We ran r2SCAN+rVV10 on Fr2CoCrS4 [Fddd, #70] and found that its magnetic moment is 0.12 Bohr magnetons per atom. We ran PBEsol on RhAl3S6 [R-3] (+0.8% uniaxial strain along [0001]) and found that its lowest q = 0 optical phonon frequency ν_opt (minus sign if imaginary) is 143.4 1/cm. We ran HSEsol on the (100) surface of Zr3SiN [Cmcm] (6.9 Å film) (remark: doubtful: it includes the strain energy of another functional's geometry) and found that its surface energy γ is 2.58 J m-2. When the V(Bi) defect in Bi6MgO8(SO4)2 [C2, #5] (4c site (0.16, 0.58, 0.99), most favorable growth conditions for this defect) is calculated with r2SCAN with HSE06 band edges, the E_form at the VBM (q = +2) is 1.67 eV, the E_form at the VBM (q = +1) is 2.62 eV, the E_form at the VBM (q = 0) is 3.66 eV, the E_form at the VBM (q = -2) is 6.79 eV and the E_form at the VBM (q = -3) is 8.49 eV. When Np2Cl8F [P-1, #2] is calculated with r2SCAN+rVV10, the energy above the convex hull is 61 meV/atom, the E_coh is 4.08 eV/atom, the density ρ is 4.12 g/cc and the formation enthalpy with spin-orbit coupling is -2.165 eV/atom. When MgTi2Sn [P4/mmm, #123] is calculated with r2SCAN, the dNN(Mg–Sn) is 2.95 Å and the closest Ti–Ti contact distance is 2.95 Å. When LiIn3Mn4Sn4 [I4mm, #107] is calculated with r2SCAN, the mean atomic volume is 21.7 Å^3/atom. We ran r2SCAN+rVV10 with HSE06 band edges on Ga on In's site in InGaS3 [Cmc21] and found that its spectral width of the emission at T = 300 K (e⁻ capture, initial q = +1) is 0.42 eV. We ran r2SCAN+U on Ba2CeUO6 [I4/m, #87] and found that its me* (DOS) is 3.6 m_e, its NC (300 K) is 1.7e+20 cm^-3, its energy difference from the first conduction band to the next with the same spin is 0.11 eV, its energy separation to the opposite-spin conduction band minimum is 0.11 eV, its valence band DOS mass is 32 m_e and its VB effective density of states at 300 K is 4.6e+21 cm^-3. We ran r2SCAN on chalcopyrite CuAlS2 and found that its stiffness matrix element C11 is 119 GPa, its stiffness matrix element C12 is 70.3 GPa, its stiffness matrix element C13 is 74.1 GPa, its stiffness matrix element C33 is 124 GPa, its stiffness matrix element C44 is 52.8 GPa and its stiffness matrix element C66 is 52.1 GPa. When Sc2TaC2N [P-3m1] is calculated with r2SCAN, the ΔEf is -1.26 eV/atom. When PdAg [P-6m2, #187] is calculated with r2SCAN, the lightness in the CIE L*a*b* color space is 78, the redness (a*) is 4, the b* value is 0.00 and the C* value in CIELAB color space is 4.